Computed values

BiRh2O5 in Cmcm / DFT-r2SCAN / E_hull: 70 meV atom⁻¹ / cohesive energy (E_coh): 4.42 eV atom⁻¹ / electronic density of states at the Fermi level N(EF): 0.32 per eV per atom / band-structure Sommerfeld coefficient γ_band: 6.00 mJ/(mol K²) / theoretical density: 8.48 g/cm3 / formation enthalpy with spin-orbit coupling: -0.947 eV atom⁻¹
VIr in Cmmm / DFT-r2SCAN / E_hull: 20 meV atom⁻¹ / cohesive energy (E_coh): 6.48 eV atom⁻¹ / electronic density of states at the Fermi level N(EF): 0.35 per eV per atom / band-structure Sommerfeld coefficient γ_band: 1.68 mJ/(mol K²) / theoretical density: 14.75 g/cm3 / formation enthalpy with spin-orbit coupling: -0.582 eV atom⁻¹
Ca2Mn3O8 in C2/m / a learned potential, harmonic, on a structure that the potential relaxed and DFT didn't / upper-to-lower edge frequency ratio of the lowest phonon band gap (machine-learning potential, 1 if no gap): 1 / EZP (ML potential): 74.5 meV atom⁻¹ / vibrational entropy at 298 K from a machine-learning potential: 199 J/(mol K)
LiFeVSe3 in P21/m / DFT-r2SCAN / E_hull: 48 meV atom⁻¹ / cohesive energy (E_coh): 3.95 eV atom⁻¹ / electronic density of states at the Fermi level N(EF): 0.12 per eV per atom / band-structure Sommerfeld coefficient γ_band: 1.68 mJ/(mol K²) / theoretical density: 5.03 g/cm3